Computed values

At the PET-MAD-S 1.6 (machine-learned potential) level, Al4As2NP (#111) shows a unit cell volume (8 atoms) of 147.4 Å³ and a volume per atom of 18.43 Å³.
At the SevenNet-l3i5 (machine-learned potential) level, NbO6PSr2 (#123) shows a conventional cell volume (10 atoms) of 125.6 Å³.
At the GGA-PBEsol level, YNiB2 (yttrium nickel boride) (#38) shows a volume of the conventional unit cell (Z = 2) of 106.4 Å³ and a volume per atom of 13.30 Å³.
At the SevenNet-l3i5 (machine-learned potential) level, O6Se2Ti (#14) shows a unit cell volume of 271.6 Å³ and a number of atoms in the cell of 18.
According to HSE, Li2Pd3O4 (lithium palladium oxide) (#71) has a cell volume V (18 atoms) of 200.3 Å³.
At the r²SCAN level, intermetallic La12Co2Ir5 (#12) shows a cell volume of 1101 Å³ and a number of atoms in the cell of 38.
According to LDA, C54 TiGe2 (Fddd) has a cell volume of 363.4 Å³ and a number of formula units Z of 8.
At the SevenNet-l3i5 (machine-learned potential) level, ScHf2As (scandium hafnium arsenide) (#63) shows a unit-cell volume (16 atoms) of 333.5 Å³ and a volume per atom of 20.84 Å³.
According to rVV10, intermetallic MnIrCoAl (#129) has a unit cell volume of 104.9 Å³ and a number of formula units Z of 2.
At the r²SCAN level, Sr5MgS6 (strontium magnesium sulfide) (#12) shows a cell volume (Z = 2) of 622.8 Å³ and a volume per atom of 25.95 Å³.
According to LAK, TaAs (R3m) has a unit cell volume (hexagonal axes) of 217.0 Å³ and a number of atoms in the cell of 12.
At the SCAN+rVV10 level, intermetallic ScPt6Ag (#123) shows a unit cell volume (Z = 1) of 121.1 Å³.
At the SevenNet-l3i5+D3(BJ) (machine-learned potential) level, ScNbCl8 (P2) shows a volume of the unit cell of 266.1 Å³, a number of atoms in the cell of 10 and a volume per atom of 26.61 Å³.
According to r²SCAN, intermetallic La3Au (#123) has a cell volume (4 atoms) of 126.0 Å³.
At the HSE level, Mg8Ir2MnCu (P422) (remark: not the ground state) shows a cell volume V (12 atoms) of 226.3 Å³.
According to GGA-PBEsol, intermetallic Ti4ZrCu (#123) has a cell volume (Z = 1) of 100.1 Å³.